Computed values

TPSS gives cubic SrAlO3 (Pm-3m) a unit cell volume (5 atoms) of 55.31 Å³.